Computed values

Zr3SnO (Cmcm, No. 63) | Eliashberg theory (on r²SCAN's linear response, with PBEsol's spin-orbit correction) | linear specific heat coefficient γel (r2SCAN, incl. any SOC correction) 10.70 mJ/(mol K²) | r2SCAN superconducting critical temperature from the anisotropic Eliashberg equations with any spin–orbit coupling (SOC) correction applied 3.8 K | electron-phonon coupling constant 0.63 | isotropic Eliashberg Tc 3.4 K | relative width of the superconducting gap distribution on the Fermi surface in r2SCAN, with any spin-orbit coupling correction 50 % | clean-limit London penetration depth (r2SCAN, with any spin-orbit correction) 82 nm